Within r2SCAN, Eu-151 Moessbauer spectrometry of europium gallium germanide (EuGaGe) (space group #194) is found to have a mean isomer shift against EuF3 of -9.6 mm/s.